Calculated properties

1. Lu3SnC [Pm-3m]: PBEsol+SOC temperature coefficient of resistance (TCR) at room temperature 0.37 % per K, specific electrical resistance at 77 K 4.7 μΩ cm, electrical resistivity ρ at room temperature of a 8 nm wire oriented along the most favourable of the three axes 60 μΩ cm, current-weighted electron mean free path at room temperature 8.1 nm, τ_Drude (300 K) 17 fs, electronic thermal conductivity from the Wiedemann–Franz law at room temperature 28 W/mK
2. BaZnGe [P63/mmc]: r2SCAN temperature coefficient of resistance (TCR) at room temperature 0.35 % per K, specific electrical resistance at 77 K 13 μΩ cm, current-weighted electron mean free path at room temperature 11 nm, τ_Drude (300 K) 21 fs, electronic thermal conductivity from the Wiedemann–Franz law at room temperature 11 W/mK, intraband plasma frequency Ωp 1.9 eV
3. rhombohedral Zn₁₇Nd₂ [R-3m]: r2SCAN temperature coefficient of resistance (TCR) at room temperature 0.35 % per K, specific electrical resistance at 77 K 3.2 μΩ cm, electrical resistivity ρ at room temperature of a 8 nm wire oriented along the most favourable of the three axes 39 μΩ cm, current-weighted electron mean free path at room temperature 12 nm, τ_Drude (300 K) 15 fs, electronic thermal conductivity from the Wiedemann–Franz law at room temperature 41 W/mK
4. tetragonal ZnPt₅P [P4/mmm]: r2SCAN temperature coefficient of resistance (TCR) at room temperature 0.35 % per K, specific electrical resistance at 77 K 3.7 μΩ cm, electrical resistivity ρ at room temperature of a 8 nm wire oriented along the most favourable of the three axes 35 μΩ cm, current-weighted electron mean free path at room temperature 9.5 nm, τ_Drude (300 K) 13 fs, electronic thermal conductivity from the Wiedemann–Franz law at room temperature 39 W/mK
5. orthorhombic Ni₈Ge₂B₃ [Pmmn]: PBEsol temperature coefficient of resistance (TCR) at room temperature 0.39 % per K, specific electrical resistance at 77 K 2.9 μΩ cm, electrical resistivity ρ at room temperature of a 8 nm wire oriented along the most favourable of the three axes 42 μΩ cm, current-weighted electron mean free path at room temperature 12 nm, τ_Drude (300 K) 28 fs, electronic thermal conductivity from the Wiedemann–Franz law at room temperature 33 W/mK
6. tetragonal Pt₅YSb [P4/mmm]: PBEsol+SOC temperature coefficient of resistance (TCR) at room temperature 0.35 % per K, specific electrical resistance at 77 K 4.3 μΩ cm, electrical resistivity ρ at room temperature of a 8 nm wire oriented along the most favourable of the three axes 49 μΩ cm, current-weighted electron mean free path at room temperature 33 nm, τ_Drude (300 K) 46 fs, electronic thermal conductivity from the Wiedemann–Franz law at room temperature 35 W/mK
7. orthorhombic CoTbSi₂ [Cmcm]: r2SCAN temperature coefficient of resistance (TCR) at room temperature 0.38 % per K, specific electrical resistance at 77 K 3.6 μΩ cm, electrical resistivity ρ at room temperature of a 8 nm wire oriented along the most favourable of the three axes 23 μΩ cm, current-weighted electron mean free path at room temperature 5.3 nm, τ_Drude (300 K) 9.0 fs, electronic thermal conductivity from the Wiedemann–Franz law at room temperature 29 W/mK
8. MgTiRh [P4/nmm]: r2SCAN temperature coefficient of resistance (TCR) at room temperature 0.39 % per K, specific electrical resistance at 77 K 2.9 μΩ cm, electrical resistivity ρ at room temperature of a 8 nm wire oriented along the most favourable of the three axes 35 μΩ cm, current-weighted electron mean free path at room temperature 8.2 nm, τ_Drude (300 K) 17 fs, electronic thermal conductivity from the Wiedemann–Franz law at room temperature 28 W/mK